DFT results

Crystal  Symmetry  Case  Method  Result
ZrTeSe  P$\bar{3}$m1, no. 164  random solid solution  r2SCAN+rVV10  ⟨d$_{NN}$(Zr–Te)⟩ 2.90 Å; ⟨d$_{NN}$(Zr–Se)⟩ 2.69 Å
BP$_{1-x}$As$_{x}$ (x = 0.369)  F$\bar{4}$3m, no. 216  random solid solution  r²SCAN  ⟨d$_{NN}$(B–P)⟩ 1.98 Å; ⟨d$_{NN}$(B–As)⟩ 2.05 Å